Computed values

When II-FeNaP2O7 is calculated with r2SCAN+U, the electric field gradient Vzz at Na is -1.03 ×10²¹ V/m², the EFG asymmetry parameter η at the Na site is 0.33, the Na NQCC (absolute value) is 2.59 MHz, the position of the highest-frequency peak in the sodium NQR spectrum is 1.32 MHz, the electric field gradient Vzz at Fe is -0.59 ×10²¹ V/m² and the EFG asymmetry parameter η at the Fe site is 0.42.
When IrHfGe (space group P-62m, #189) is calculated with r2SCAN, the electric field gradient Vzz at Hf is -10.5 ×10²¹ V/m², the Hf NQCC (absolute value) is 852 MHz, the position of the highest-frequency peak in the hafnium NQR spectrum is 180 MHz and the electric field gradient Vzz at Ge is 2.74 ×10²¹ V/m².
When NbMoIrPt (space group Pmmm) is calculated with r2SCAN, the electric field gradient Vzz at Nb is -1.06 ×10²¹ V/m², the Nb NQCC (absolute value) is 8.22 MHz and the position of the highest-frequency peak in the niobium NQR spectrum is 1.37 MHz.
When AuCoSr2N (space group P4/mmm, #123) is calculated with r2SCAN, the electric field gradient Vzz at Sr is -11.3 ×10²¹ V/m², the EFG asymmetry parameter η at the Sr site is 0.40, the Sr NQCC (absolute value) is 83.5 MHz, the position of the highest-frequency peak in the strontium NQR spectrum is 13.7 MHz and the EFG asymmetry parameter η at the Co site is 0.00.
When CaAg5In2 (space group Immm) is calculated with r2SCAN, the electric field gradient Vzz at Ca is 1.06 ×10²¹ V/m², the EFG asymmetry parameter η at the Ca site is 0.95, the Ca NQCC (absolute value) is 1.04 MHz, the position of the highest-frequency peak in the calcium NQR spectrum is 0.201 MHz, the electric field gradient Vzz at In is 10.0 ×10²¹ V/m² and the EFG asymmetry parameter η at the In site is 0.98.
We ran r2SCAN on In2PdIrSr (space group P4/nmm, #129) and found that its electric field gradient Vzz at Sr is 2.76 ×10²¹ V/m², its EFG asymmetry parameter η at the Sr site is 0.00, its Sr NQCC (absolute value) is 20.4 MHz, its position of the highest-frequency peak in the strontium NQR spectrum is 3.39 MHz, its electric field gradient Vzz at Pd is 5.63 ×10²¹ V/m² and its EFG asymmetry parameter η at the Pd site is 0.00.
We ran r2SCAN+rVV10 on LiIBr5 (space group P-1, #2) and found that its electric field gradient Vzz at I is -145 ×10²¹ V/m², its EFG asymmetry parameter η at the I site is 0.17, its I NQCC (absolute value) is 2420 MHz and its position of the highest-frequency peak in the iodine NQR spectrum is 722 MHz.
We ran r2SCAN+rVV10 on Pd2CsCl5 (space group Pnma, #62) and found that its electric field gradient Vzz at Cs is 5.88 ×10²¹ V/m², its EFG asymmetry parameter η at the Cs site is 0.85, its Cs NQCC (absolute value) is 0.488 MHz and its position of the highest-frequency peak in the cesium NQR spectrum is 0.096 MHz.